r2SCAN+D3(BJ) run on Tl₂CaO₂ (R3̄m, No. 166) finished: conventional cell volume (hexagonal axes, 15 atoms) = 285.7 Å³, volume per atom = 19.05 Å³
DFT-PBEsol run on CdZn₃La₆ (Amm2, No. 38) finished: conventional cell volume = 548.8 Å³, number of formula units Z = 2